{"compound": "Ca₂AlCrO₅", "space_group": "Ima2", "method": "r2SCAN+U and HSE06", "elastic modulus c11 [GPa]": 251, "elastic modulus c12 [GPa]": 109, "elastic modulus c13 [GPa]": 73.3, "elastic modulus c22 [GPa]": 276, "elastic modulus c23 [GPa]": 96.9, "elastic modulus c33 [GPa]": 261}
{"compound": "W₂Pd₃Pt₄", "space_group": "C2/m", "method": "DFT (r2SCAN)", "color coordinate L*": 82, "CIELAB red-green coordinate a*": 1, "CIELAB yellow-blue coordinate b*": -6, "C*": 6}
{"compound": "C₁₇H₁₆INO₂", "space_group": "P2₁", "method": "r2SCAN+rVV10", "mean C Bader volume [Å3]": 10.4, "mean H Bader volume [Å3]": 6.5, "mean O Bader volume [Å3]": 16.1, "mean N Bader volume [Å3]": 14.2, "mean I Bader volume [Å3]": 49.0}
{"compound": "SrRhNpO₆", "space_group": "P3̄1c", "method": "r2SCAN shifted to the HSE06 gap", "long-wavelength refractive index": 2.40, "optical dielectric constant": 5.75, "refractive index n (λ = 589 nm)": 2.93, "optical anisotropy Δn in the long-wavelength limit": 0.481, "birefringence (λ = 589 nm)": 1.069, "lowest photon energy with direct absorption coefficient α_dir ≥ 1 μm⁻¹ [eV]": 1.86}
{"compound": "P63/mcm Sc5Si3(10-10) on C2/m HgCdO2(11-1)", "method": "r2SCAN+rVV10", "smallest cross-interface atomic separation [Å]": 1.81, "interface dipole [eV]": -1.10}
{"compound": "α-Si3N4", "space_group": "P31c", "system": "In on Si's site, site 6c at 0.08 0.51 0, in the growth that favours it most", "method": "r2SCAN with HSE06 band edges", "remark": "further charges may be stable", "formation energy with the Fermi level at midgap [eV]": 2.46}
{"compound": "cubic FeCo (110) covered by ferroelectric orthorhombic hafnium oxide (110)", "method": "r2SCAN+rVV10", "remark": "this method missed its lab check", "electronic contribution to the film's out-of-plane dielectric constant": 4.78}
{"compound": "BaSnSi3O9", "space_group": "P-6c2", "system": "electrons", "method": "r2SCAN+SOC", "thermoelectric power at 300 K and a carrier density of 1e+18 cm⁻³ [uV/K]": -410, "thermoelectric power at 300 K and a carrier density of 1e+19 cm⁻³ [uV/K]": -219, "thermoelectric power at 300 K and a carrier density of 1e+20 cm⁻³ [uV/K]": -68}
{"compound": "FrNpSe₃", "space_group": "Pm3̄m", "method": "r2SCAN+rVV10", "magnetic moment on the neptunium atom [μ_B]": 2.83, "magnetic moment on the selenium atom [μ_B]": -0.28}
{"compound": "tetragonal spinel Cu₂GeO₄", "method": "r2SCAN+U with independent particles and r2SCAN+U's gap, at long wavelengths", "independent-particle birefringence Δn in the long-wavelength limit": 0.288, "zero-frequency IPA refractive index n(0)": 2.18}
{"compound": "TlCr5Se8", "space_group": "C2/m", "method": "hybrid DFT (HSE06)", "formation energy per atom [eV atom⁻¹]": -0.8}
{"compound": "C₂₄H₂₀O₄PRe", "space_group": "I4̄", "method": "r2SCAN+rVV10", "computed band gap E_g [eV]": 4.1}
{"compound": "Zn₂FeAl₃O₈", "space_group": "R3̄m", "system": "300 K", "method": "r2SCAN+U", "percentage ratio of third-order to harmonic forces under classical thermal sampling": 13, "percentage contribution of four-phonon processes to the scattering of heat-carrying phonons": 3, "percent of lattice heat conduction due to interband phonon tunneling": 2}
{"compound": "Pu₃Al", "space_group": "P4mm", "system": "+3.6% equibiaxial strain in (001), other strain components zero", "method": "DFT (r2SCAN)", "computed band gap E_g [eV]": 0.0}
{"compound": "TiVGe", "space_group": "I4/mmm", "method": "DFT (r2SCAN)", "Im ε_inter at ħω = 0.5 eV": 51, "Im ε_inter at ħω = 0.75 eV": 40, "Im ε_inter at ħω = 1 eV": 38, "Im ε_inter at ħω = 1.25 eV": 32, "Im ε_inter at ħω = 1.5 eV": 30, "Im ε_inter at ħω = 2 eV": 21}
{"compound": "LaLu₀.₅Rh₀.₅O₃", "space_group": "Pnma", "system": "random-alloy phase", "method": "DFT (r2SCAN)", "average volume per atom [Å³/atom]": 14}